First-principles data

When CaAc3Mn4O12 (Amm2) is calculated with r²SCAN+U, the E_above_hull is 0.0 meV/atom, the electronic density of states at the Fermi level N(EF) is 0.08 per eV per atom, the bare Sommerfeld coefficient is 3.8 mJ/(mol K²), the calculated density is 7.78 g/cm3 and the ΔHf (incl. SOC) is -2.906 eV atom⁻¹. We ran r²SCAN+rVV10 on SnCl2·2H2O (P2_1/c) and found that its constant-volume heat capacity at 50 K is 43.2 J/(mol K), its constant-volume heat capacity at 100 K is 80.1 J/(mol K), its constant-volume heat capacity at 200 K is 117.0 J/(mol K), its constant-volume heat capacity at 298 K is 135.9 J/(mol K), its constant-volume heat capacity at 600 K is 166.5 J/(mol K) and its constant-volume heat capacity at 1000 K is 186.3 J/(mol K). When RbAm2F8 (C2/m) is calculated with DFT (r2SCAN), the E_above_hull is 0.0 meV/atom, the energy of cohesion is 4.82 eV atom⁻¹, the electronic density of states at the Fermi level N(EF) is 0.70 per eV per atom, the bare Sommerfeld coefficient is 18.0 mJ/(mol K²), the calculated density is 7.00 g/cm3 and the ΔHf (incl. SOC) is -3.749 eV atom⁻¹. We ran r²SCAN+rVV10 on glassy Ge43Ag19Te38 (remark: a learned potential made the glass) and found that its vibrational contribution to the entropy at 300 K is 5.46 k_B per atom and its ZPVE is 21.2 meV/atom. When CrC (I4_1/amd) is calculated with PBEsol+DMFT, the γ is 8.790 mJ/(mol K²). We ran DFT (r2SCAN) on MgCrO4 (Cmcm) and found that its S_vib at 50 K is 4.2 J/(mol K), its S_vib at 100 K is 21.6 J/(mol K), its S_vib at 200 K is 64.2 J/(mol K), its S_vib at 298 K is 101.4 J/(mol K), its S_vib at 600 K is 186.0 J/(mol K) and its S_vib at 1000 K is 256.8 J/(mol K). When a (001)-oriented PdNi4Cu4 surface (I4/mmm) (7.1 Å film) is calculated with PBEsol+DMFT, the γ is 223.74 mJ/(mol K²). When VCrW6 (Pmmm) (1 + 1 superlattice) is calculated with PBEsol+DMFT, the γ is 9.864 mJ/(mol K²).